When Ir5Zr4Ca in P4/mmm is calculated with DFT-r2SCAN, the interband ε2 (3 eV) is 13 and the interband ε2 (5 eV) is 11.
We ran r²SCAN+rVV10 on ZrScY2Sb4 in P2/m and found that its interband ε2 (0.5 eV) is 7.7, its interband ε2 (0.75 eV) is 8.8, its interband ε2 (1 eV) is 9.5, its interband ε2 (1.25 eV) is 9.8, its interband ε2 (1.5 eV) is 11 and its interband ε2 (2 eV) is 14.